Within r²SCAN, orthorhombic Ag14InGa in Amm2, #38 is found to have a resistivity times mean free path along worst axis of 13.1 ×10⁻¹⁶ Ω m².